Simulation summary

According to r²SCAN+rVV10, the cesium neptunium zirconium selenide Cs2Np2ZrSe6 [C2/m] has an electron effective mass for density of states calculations of 0.42 m_e, an effective conduction band density of states (300 K) of 6.9e+18 per cm³, an energy of the next same-spin conduction band above the lowest conduction band of 0.29 eV, an opposite-spin CB edge relative to the overall CB minimum of 0.27 eV, a mh of 0.67 m_e and a DOS effective mass m*_DOS (holes) of 0.92 m_e.

At the r²SCAN+rVV10 level, K4ZrS4 [P-1] shows an electron effective mass for density of states calculations of 1.0 m_e, an effective conduction band density of states (300 K) of 2.5e+19 per cm³, an energy offset of the second conduction band from the first of 0.01 eV, a mh of 8.9 m_e, a DOS effective mass m*_DOS (holes) of 10 m_e and an effective DOS Nv (T = 300 K) of 8.2e+20 per cm³.

At the DFT (r2SCAN) level, NaGaSiF6 [P312] shows an electron effective mass for density of states calculations of 2.4 m_e, an effective conduction band density of states (300 K) of 9.4e+19 per cm³, an energy offset of the second conduction band from the first of 0.71 eV, a mh of 1.9 m_e, a DOS effective mass m*_DOS (holes) of 2.9 m_e and an effective DOS Nv (T = 300 K) of 1.2e+20 per cm³.

At the r²SCAN+U+rVV10 level, NiS2O8 [C2/m] shows an electron effective mass for density of states calculations of 6.1 m_e, an effective conduction band density of states (300 K) of 3.7e+20 per cm³, an energy of the next same-spin conduction band above the lowest conduction band of 0.57 eV, an opposite-spin CB edge relative to the overall CB minimum of 1.51 eV, a mh of 8.4 m_e and a DOS effective mass m*_DOS (holes) of 8.9 m_e.